Calculated properties

Task: estimate the r²SCAN with the coupling to phonons result for LaPt3Si (space group P4mm, No. 99).
Answer: Sommerfeld constant γ from r2SCAN 11.64 mJ/(mol K²)
As measured, it has a Sommerfeld coefficient of 11 mJ/(mol K²) (normal state, specific heat).